First-principles data

At the LAK level, tetragonal Al3NiLa (space group I-4m2, #119) (fixed LaNiGa3 cell) shows a calculated bandgap of 0.00 eV.
At the RS-DDH level, monoclinic Bi2RbCsS4 (space group C2, #5) ([100], [010] shear strain component = +3.6%) shows a calculated bandgap of 3.17 eV.
At the r2SCAN+rVV10 level, orthorhombic LaHfO6As (space group Pbcn, #60) shows a calculated bandgap of 4.61 eV.
According to DFT (r2SCAN), La4Au3Ge (space group Pmm2) has a calculated bandgap of 0.00 eV.
At the hybrid DFT (HSE06) level, hexagonal Sc5Te3 (space group P63/mcm, #193) shows a calculated bandgap of 0.00 eV.
According to DFT (PBEsol), the tetragonal NiPt4Fe4(100) surface (space group I4/mmm, #139) (12.1 Å thin film) has a calculated bandgap of 0.00 eV.
At the OFR2 level, Ta3Ti3Ir2 (space group R32) shows a calculated bandgap of 0.00 eV.
At the hybrid DFT (HSE06) level, monoclinic vanadium(II) phosphate (space group P21/c, #14) shows a calculated bandgap of 3.85 eV.
According to DFT (PBEsol), tetragonal PtIrSr2Si2 (space group P-4m2, #115) ([100], [001] shear strain component = +5.4%) has a calculated bandgap of 0.00 eV.
At the DD-RSH-CAM level, BiSbS2F2 (space group Pmn21) shows a calculated bandgap of 2.56 eV.
At the hybrid DFT (HSE06) level, Heusler SnCuNi2 ((111) in-plane biaxial strain of -3%, no out-of-plane cell relaxation) shows a calculated bandgap of 0.00 eV.
At the DFT (PBEsol) level, rhombohedral OsLiF6 (space group R-3, #148) shows a calculated bandgap of 1.07 eV.